r2SCAN with HSE06 band edges gives crystalline RuTa/a-ZrO2, with 7 interfacial O atoms per nm² (remark: a learned potential made the glass; doubtful) a Schottky barrier height for holes of 3.65 eV.

vdW-DF2 gives Mo_Ga in Ga2Te5 (space group #87) (on 1 of 8 sublattice sites) (remark: doubtful: it includes the strain energy of another functional's geometry) an energy of substitution of 2.03 eV.

r2SCAN meta-GGA gives ZrLa2O5 (space group #62) an elastic shear modulus of 62.0 GPa, a Young's modulus of 163 GPa, a ν of 0.31, a crystallographic density D_x of 5.95 g/cc, an incompressibility K of 142 GPa and a universal elastic anisotropy (A_U) of 0.12.

r2SCAN+SOC gives AlPtMo5Ti (space group #25) a volume of 15.4 Å3/atom.

r2SCAN+rVV10 gives CdSbSe2Cl (space group C2/m) a formation energy relative to the convex hull of 12 meV/atom, a crystal binding energy relative to isolated atoms of 2.87 eV/atom, a crystallographic density D_x of 5.42 g/cc and a heat of formation with spin-orbit effects included of -0.701 eV/atom.

r2SCAN+D3(BJ) gives VLiNaKSe4 (space group #82) an average electron effective mass of 1.28 m_e.

r2SCAN meta-GGA predicts that the (101) facet of Cu3SiTe4 (space group #121) has a workfunction of 5.07 eV.

r2SCAN with HSE06 band edges predicts that interstitial H in Li2O2 (space group P-62m) (in equilibrium with the phases into which the crystal would decompose) (remark: further charges may be stable) has an E_f(q = +1, E_F = E_VBM) of 1.41 eV, an E_f(q = 0, E_F = E_VBM) of 1.01 eV and an E_f(q = -1, E_F = E_VBM) of 2.56 eV.

r2SCAN+U predicts that CoLi3NaTeO6 (space group #5) has an average electron effective mass of 0.71 m_e.

the study of adsorption in HSE06+D4 (starting from r2SCAN's structures) gives the (010) facet of TaSmON2 (space group #31) an E_ads of CO (HSE06+D4) of -1.35 eV.

r2SCAN meta-GGA gives GaRh6Mg5 (space group #71) an elastic shear modulus of 72.3 GPa, a Young's modulus of 185 GPa, a ν of 0.28, a crystallographic density D_x of 7.73 g/cc, an incompressibility K of 139 GPa and a universal elastic anisotropy (A_U) of 0.13.

r2SCAN meta-GGA gives Mg2HfPd8 (space group C2/m) a Fermi-level DOS projected onto Hf 5d orbitals (per eV per Hf atom) of 0.70 and a Fermi-level DOS projected onto Pd 4d orbitals (per eV per Pd atom) of 0.29.

r2SCAN meta-GGA predicts that B2 GaNi has a phonon energy at which the cumulative resistivity at 77 K reaches 50% of its total of 11 meV.

r2SCAN+rVV10 predicts that C12H12N2O4 (space group #9) has a formation energy relative to the convex hull of 196 meV/atom, a crystal binding energy relative to isolated atoms of 5.03 eV/atom and a crystallographic density D_x of 1.52 g/cc.

r2SCAN+rVV10 predicts that β-ZrNI (calculated at 600 K) has a cubic-to-harmonic force ratio in percent at classical thermal displacements of 18, a percentage of the inverse lifetime of heat-carrying phonons due to four-phonon collisions of 8 and a wave-like tunneling share of κ_L in percent of 3.

r2SCAN+U predicts that NiGdB5O10 (space group #14) has a first-order pressure coefficient of the electronic gap of 13.2 meV/GPa, a calculated slope of E_g versus the natural logarithm of volume of -2.17 eV, a calculated volume deformation potential of the minimum direct band gap of -3.47 eV, a volume dependence of the magnetic moment, ∂ln m/∂ln V of 0.01 and an incompressibility K of 164 GPa.